## Au₃PSe₄ [I4̄2m]
PBEsol results
volume of the conventional unit cell (16 atoms): 383.7 Å³
volume per atom: 23.98 Å³

## PrY₃₁Ag₃₂ [Im3̄m]
r2SCAN results
volume of the conventional unit cell (Z = 2): 3059 Å³

## InBSb₂ [R3m]
r²SCAN+D3(BJ) results
volume of the conventional unit cell (hexagonal axes): 310.1 Å³
number of atoms in the cell: 12

## tetragonal barium dioxide [I4/mmm]
optB88-vdW results
volume of the conventional unit cell (Z = 2): 101.4 Å³

## LaPdGeN [P4/nmm]
r²SCAN+D3(BJ)-ATM results
volume of the conventional unit cell (8 atoms): 139.2 Å³

## La₂AgAu [Pm]
r2SCAN results
volume of the conventional unit cell (Z = 1): 112.7 Å³

## Ga₅N₃P₂ [R3̄m]
PET-OMAD-S (machine-learned potential) results
volume of the conventional unit cell (hexagonal axes, Z = 3): 360.0 Å³
volume per atom: 12.00 Å³

## Ni₂AgSn [Fm3̄m]
MACE-MPA-0 (machine-learned potential) results
volume of the conventional unit cell (16 atoms): 235.8 Å³

## TiTeO₄ [Cmmm]
PBE results
volume of the conventional unit cell: 150.4 Å³
number of atoms in the cell: 12
volume per atom: 12.53 Å³

## Ta₅N₃ [Cmc2₁]
r2SCAN results
volume of the conventional unit cell (Z = 20): 2048 Å³

## LaMgAuGa [F-43m]
r2SCAN results
volume of the conventional unit cell (16 atoms): 364.3 Å³
volume per atom: 22.77 Å³

## carborundum (SiC) [P6̄m2]
PBE results
volume of the conventional unit cell: 44.32 Å³
number of formula units Z: 2
volume per atom: 11.08 Å³

## Dy₃BiO₇ [Cmcm]
r2SCAN results
volume of the conventional unit cell: 605.4 Å³
number of formula units Z: 4

## MgFeO₂ [P4/mmm]
PBEsol results
volume of the conventional unit cell (4 atoms): 38.03 Å³

## UPu3P4 [Pm-3m]
r2SCAN results
volume of the conventional unit cell (8 atoms): 187.5 Å³

## Zr₂Ti₃Si₄ [P2₁/c]
r2SCAN results
volume of the conventional unit cell (18 atoms): 292.0 Å³